HSE06 run on Pb3Sn3SeS5 in Cm, -0.75% biaxial strain in the (100) plane finished: first-shell Pb bond distance (max.) = 2.803 Å, strain component in the direction normal to (100) = 0.444 %
r2SCAN run on MgZnPbSnS4 in P2/m, +1.2% uniaxial strain along [010] finished: first-shell Pb bond distance (max.) = 2.948 Å, average transverse strain = -0.394 %